## BaNi2P4 in I4/mmm
r2SCAN results
total spin moment per formula unit: 0.00 μB

## Cu2MnSnS4 in Fmm2
r2SCAN results
total spin moment: 0.00 μB per formula unit